DFT results

According to DFT (r2SCAN), bismuth platinate pyrochlore has an incompressibility of 199 GPa. According to hybrid DFT (HSE06), VPd2Al in Fm-3m, no. 225 (on the lattice of VNi2Al) (remark: without LO-TO splitting) has a maximum zone-center phonon frequency (no LO-TO splitting) of 380 cm-1. At the DFT (r2SCAN) level, Sr2Cu2Au in C2/m shows an electronic density of states N(EF) with SO coupling of 0.43 per eV per atom. At the r²SCAN+U level, Li4CrW2SbO12 in P1 shows an absolute value of the nuclear quadrupole coupling constant of antimony of 41.0 MHz and a highest Sb NQR frequency of 12.0 MHz. At the DFT (r2SCAN) level, Mg2RhPd in Fm-3m, no. 225 shows an unscreened Drude plasma energy of 5.73 eV, a position of the lowest plasmon resonance of 6.80 eV, a negative of the ratio of the real to the imaginary part of the permittivity at 633 nm of 0.46, an opaque-surface solar absorptance α_sol of 37 %, a visible light transmission (VLT) through a 10 nm film of 29 % and an absorptive part ε2 of the interband dielectric function averaged from 800 to 2500 nm of 23. At the hybrid DFT (HSE06) level, Rb(UO2)2(C2O4)2(OH)·2H2O in P2_1/m, no. 11 shows a calculated min. direct gap of 4.43 eV, a calculated SOC-corrected band gap of 4.11 eV and a calculated lowest direct bandgap including spin-orbit interaction of 4.11 eV. At the DFT (r2SCAN) level, Sr2Cu2O5 in Pbam, no. 55 shows an rms displacement u_rms of Sr along [100] at T = 298 K of 0.081 Å, an rms displacement u_rms of Sr along [010] at T = 298 K of 0.082 Å, an rms thermal displacement of Sr atoms parallel to c at 298 K of 0.070 Å, an rms displacement u_rms of Cu along [100] at T = 298 K of 0.066 Å, an rms displacement u_rms of Cu along [010] at T = 298 K of 0.070 Å and an rms thermal displacement of Cu atoms parallel to c at 298 K of 0.063 Å. According to DFT (r2SCAN), CuZn6Ga in P4/mmm has a zz component of the Cu electric-field-gradient tensor in its principal axis system of -0.69 ×10²¹ V/m², a (Vxx − Vyy)/Vzz at the Cu site of 0.00, an absolute value of the nuclear quadrupole coupling constant of copper of 3.68 MHz, a highest Cu NQR frequency of 1.84 MHz, a zz component of the Ga electric-field-gradient tensor in its principal axis system of 1.93 ×10²¹ V/m² and a (Vxx − Vyy)/Vzz at the Ga site of 0.00.